DFT results

Crystal, Symmetry, System, Functional, Result
IrPt2Zn3, Cmmm, -, r²SCAN, E_hull 13 meV per atom; cohesive energy E_c 4.31 eV per atom; density of states at the Fermi level 0.16 per eV per atom; unrenormalised electronic heat capacity coefficient 2.28 mJ/(mol K²); calculated density 15.54 g/cm³; E_form (SOC) -0.460 eV per atom
L12 FeNi3, Pm-3m, -, r²SCAN, C_V at 50 K 12.4 J/(mol K); C_V at 100 K 49.2 J/(mol K); C_V at 200 K 82.0 J/(mol K); C_V at 298 K 91.2 J/(mol K); C_V at 600 K 97.6 J/(mol K); C_V at 1000 K 98.8 J/(mol K)
Cu3RuSc4, Im-3m, -, PET-OMAD-S (machine-learned potential), direction-averaged CLTE at 300 K 12.44 ppm/K; Gruneisen gamma at 300 K 1.638; C_P(T = 300 K) 192.48 J/(mol K); 298.15 K entropy 272.72 J/(mol K)
ordered MgSe0.5Te0.5, P3m1, -, r²SCAN, 298.15 K entropy 70.46 J/(mol K)
Mn4TaZn, F-43m, -, r²SCAN, E_hull 152 meV per atom; cohesive energy E_c 3.66 eV per atom; density of states at the Fermi level 0.53 per eV per atom; unrenormalised electronic heat capacity coefficient 7.50 mJ/(mol K²); calculated density 9.67 g/cm³; E_form (SOC) 0.061 eV per atom
Al3Nb, Pm-3m, -, PBEsol+DMFT, Sommerfeld coefficient γ 5.328 mJ/(mol K²)
Fe2Ga9, P2_1/c, -, r²SCAN, E_hull 72 meV per atom; cohesive energy E_c 3.17 eV per atom; density of states at the Fermi level 0.29 per eV per atom; unrenormalised electronic heat capacity coefficient 7.6 mJ/(mol K²); calculated density 7.09 g/cm³
In3Zr13, Amm2, -, r²SCAN, E_hull 86 meV per atom; cohesive energy E_c 5.21 eV per atom; density of states at the Fermi level 1.01 per eV per atom; unrenormalised electronic heat capacity coefficient 38.2 mJ/(mol K²); calculated density 6.96 g/cm³
BaPtP2, Cm, -, r²SCAN, E_hull 92 meV per atom; cohesive energy E_c 4.63 eV per atom; density of states at the Fermi level 0.03 per eV per atom; unrenormalised electronic heat capacity coefficient 0.28 mJ/(mol K²); calculated density 6.81 g/cm³; E_form (SOC) -0.996 eV per atom
Ho2Ni3Si5, Ibam, -, r²SCAN, E_hull 0.0 meV per atom; density of states at the Fermi level 0.24 per eV per atom; unrenormalised electronic heat capacity coefficient 5.7 mJ/(mol K²); calculated density 7.31 g/cm³
C2Sc9Sn3, P-3m1, -, r²SCAN, E_hull 25 meV per atom; cohesive energy E_c 5.14 eV per atom; density of states at the Fermi level 0.69 per eV per atom; unrenormalised electronic heat capacity coefficient 22.7 mJ/(mol K²); calculated density 4.68 g/cm³; E_form (SOC) -0.762 eV per atom
SbSiTe3, R-3, element: Sb, "PBEsol, harmonic", "ω_upper/ω_lower for the first phonon band gap (PBEsol, 1 if none) 1.44; ZPE (PBEsol) 25.1 meV per atom; phonon entropy at 298 K calculated with the PBEsol functional 217.5 J/(mol K); mean vibration frequency ⟨ω⟩ of antimony atoms with the PBEsol functional 93 1/cm; mean force constant of Sb (PBEsol) 74 N/m; Sb RMS thermal displacement per Cartesian direction at 0 K from PBEsol 0.0452 Å"